Al3 O8 Pb2 Sm1 (Pn-3m), vanadium substituting for Al | r2SCAN with HSE06 band edges (remark: further charges may be stable; The perfect crystal gains by a distortion that a defect or a carrier set off in another calculation, so it is probably unstable at 0 K, and these numbers are for the undistorted form) | no. of unpaired e⁻ (charge +2): 0.00 | no. of unpaired e⁻ (charge +1): 1 | no. of unpaired e⁻ (charge 0): 2